Task: estimate the r²SCAN+rVV10 result for AmCsS₂ in R3̄m, No. 166.
Answer: absorption cross section per particle volume (C_abs/V) for a small sphere immersed in water, 400 to 700 nm 7.1 μm²/μm³ and absorption cross section per particle volume (C_abs/V) for a small sphere immersed in water, 700 to 1350 nm 1.7 μm²/μm³

Task: estimate the r²SCAN+rVV10 result for zirconium(IV) telluride in C2/m, No. 12.
Answer: absorption cross section per particle volume (C_abs/V) for a small sphere immersed in water, 400 to 700 nm 21 μm²/μm³ and absorption cross section per particle volume (C_abs/V) for a small sphere immersed in water, 700 to 1350 nm 4.2 μm²/μm³